Dilute-limit Mo incorporation in Ti8N5 [P-4m2] was studied in r2SCAN meta-GGA, where its solution energy of Mo equals 1.00 eV, its enthalpy of solution of Mo at saturation equals 1.08 eV and its Mo impurity relaxation volume Ω_rel equals -0.5 Å^3.